DFT results

| Crystal | Symmetry | Functional | Result |
|---|---|---|---|
| Ti<sub>4</sub>MoC<sub>5</sub> | R-3m, No. 166 | first-order quasi-harmonic phonons in HSE06 (with r2SCAN's k-mesh correction) | quasi-harmonic atomic volume at 300 K (HSE06) 10.07 Å³ per atom; fraction of the positive contribution to thermal expansion canceled by modes with negative Grüneisen parameters at 300 K (HSE06) 0.00 % |
| La<sub>4</sub>SnPbO<sub>10</sub> | P2/m, No. 10 | HSE06 | average volume per atom 13.8 Å³ per atom |